Computed values

With DFT-r2SCAN, we obtain for TaZr2Ge2 (P4/mbm) a magnetic moment of 0.00 μB/formula unit. With DFT-r2SCAN, we obtain for Na4Al3Si3O13CN (Ccc2) a total spin moment of 0.00 μB/formula unit. Calculations on As2Cl (C2/m) with r²SCAN+rVV10 yield a magnetic moment per formula unit of 0.00 μB. With DFT-r2SCAN, we obtain for Al2Be3Pd (R-3m) a total spin moment of 0.00 μB/formula unit. Calculations on AlIrNiMg (F-43m) with DFT-r2SCAN yield a total magnetic moment of 0.00 μB per formula unit. Calculations on copper(II) fluoride (Cmce) with optB88-vdW (remark: not the ground state; doubtful: the run may have ended in a false, metastable or unconverged electronic or spin state) yield a magnetic moment of 0.00 μB per formula unit. With r²SCAN+U, we obtain for VCuF3 (R-3c) a total magnetic moment of 0.00 μB per formula unit. Calculations on Rb2HgF4 (I4/mmm) with DFT-r2SCAN yield a total spin moment per formula unit of 0.00 μB. With DFT-r2SCAN, we obtain for Th5La7Cs4Ge10Se14 (P3m1) a total magnetic moment of 0.00 μB per formula unit. Calculations on SiS2 (I-42d) with rev-vdW-DF2 yield a net magnetic moment per f.u. of 0.00 μB. With DFT-r2SCAN, we obtain for Zn2AgLa5 (Ibam) a net magnetisation of 0.00 μB per formula unit. With r²SCAN+rVV10, we obtain for wurtzite magnesium telluride (P63mc) a total magnetic moment of 0.00 μB/formula unit. Calculations on iron oxychloride (Pmmn) with r²SCAN+U+rVV10 (remark: in its own antiferromagnetic order) yield a net moment of 0.00 μB/formula unit. Calculations on VGa2CoTe6 (Pc) with r²SCAN+rVV10 yield a magnetic moment of 0.00 μB per formula unit. Calculations on RhCo3Mg2Ca4 (C2) with DFT-PBEsol (remark: another spin order may be lower) yield a magnetic moment of 2.52 μB/formula unit. Calculations on PtCoFe2 (Pmmm) with DFT-PBEsol (remark: another spin order may be lower) yield a total magnetic moment per formula unit of 7.24 μB. Calculations on Ti3Ba3O8 (C2/m) with DFT-HSE06 yield a net magnetic moment of 0.00 μB/formula unit. Calculations on Rb2TcNCl5 (Pnma) with r²SCAN+rVV10 yield a total magnetic moment per formula unit of 0.00 μB. With DFT-HSE06, we obtain for ScTiTa2O8 (P2) (remark: another spin order may be lower) a magnetic moment of 1.00 μB/formula unit. Calculations on Ba2HgB2O6 (Pnnm) with r²SCAN0 yield a magnetic moment per formula unit of 0.00 μB. With DFT-PBEsol, we obtain for Co5FeMn2 (I4/mmm) (remark: another spin order may be lower) a net magnetic moment of 16.99 μB/formula unit. With DFT-PBE, we obtain for hexagonal GdH3O3 (remark: other calculations of this phase find no net moment) a total spin moment per formula unit of 7.0 μB. With DFT-r2SCAN, we obtain for VAg3Se4 (Ima2) (remark: another spin order may be lower) a net moment of 0.52 μB/formula unit. With LDA+U+SOC, we obtain for NiPdF6 (R-3) a total magnetic moment per formula unit of 1.99 μB. With DFT-r2SCAN, we obtain for ZnGa2GeN4 (P-42m) a magnetic moment per formula unit of 0.00 μB. With DFT-PBE, we obtain for Co3Hf3Ge2Si (P-62m) (remark: doubtful; another spin order may be lower) a net magnetic moment per f.u. of 0.73 μB. Calculations on La4Cu3O4S4 (I-42m) with DFT-r2SCAN yield a total spin moment per formula unit of 0.00 μB. With DFT-r2SCAN, we obtain for Al2CuCo2 (Cm) (remark: another spin order may be lower) a total magnetic moment of 2.90 μB per formula unit. Calculations on NiSc3Si3 (C2/m) with DFT-r2SCAN yield a net moment per formula unit of 0.00 μB. Calculations on Ir3Mn2Ge2 (I4/mmm) with DFT-r2SCAN yield a magnetic moment of 0.00 μB/formula unit. With r²SCAN+rVV10, we obtain for WGa15Se40 (P1) (remark: the magnetic order is undecided) a net moment of 3.00 μB/formula unit. With LDA (VWN), we obtain for HfCoNiSi2 (I-4m2) a total magnetic moment of 0.31 μB/formula unit.